First-principles data

PBE gives Mn3S4 in Fd-3m (remark: not the ground state) a cell volume V (Z = 8) of 1038 Å³ and a volume per atom of 18.54 Å³. B3LYP predicts that BiOsBa2O6 in R-3 (remark: not the ground state) has a unit cell volume (hexagonal axes) of 473.7 Å³, a number of atoms in the cell of 30 and a volume per atom of 15.79 Å³. r²SCAN+U predicts that MnLa2BaO5 in I4/mcm has a unit cell volume of 566.6 Å³ and a number of formula units Z of 4. PBE predicts that GaZn2Ir in F-43m has a unit cell volume of 231.7 Å³ and a number of atoms in the cell of 16. r²SCAN+U gives V2HfO5 in Cmc21 a volume of the conventional unit cell of 395.2 Å³, a number of atoms in the cell of 32 and a volume per atom of 12.35 Å³. PBE gives Li2N3Cl in P-4m2 a conventional cell volume (Z = 1) of 100.4 Å³ and a volume per atom of 16.74 Å³. Stillinger-Weber (force field) predicts that Zn4HgS5 in I-4 has a unit cell volume of 415.6 Å³ and a number of formula units Z of 2. HSE06 gives K2Te in P4/nmm a unit-cell volume of 254.0 Å³ and a number of formula units Z of 2. r2SCAN gives CaAu5 in P6/mmm a volume of the conventional unit cell of 123.8 Å³ and a number of atoms in the cell of 6. PBE0 predicts that LiAlS2O8 in Cm has a conventional cell volume (Z = 2) of 298.6 Å³ and a volume per atom of 12.44 Å³. r²SCAN+rVV10 predicts that Tl2SiS3 in P-1 has a volume of the unit cell of 333.0 Å³ and a number of formula units Z of 2. r²SCAN+rVV10 gives C14H18Cl2N2O2 in P-1 a unit cell volume of 345.4 Å³ and a number of atoms in the cell of 38.